Computed values

With GGA-PBEsol, we obtain for LiRhAl2 (space group Fm-3m) a unit cell volume of 216.2 Å³ and a number of formula units Z of 4.
Calculations on rocksalt boron phosphide with DFT-LDA yield a unit cell volume of 77.50 Å³ and a number of atoms in the cell of 8.
Calculations on TaAsO4 (space group P21/c, monoclinic) with r²SCAN yield a unit cell volume of 326.2 Å³ and a number of formula units Z of 4.
With PBE+D3(BJ)-ATM, we obtain for ScInN2 (space group P4/mmm) a unit-cell volume of 48.19 Å³ and a number of formula units Z of 1.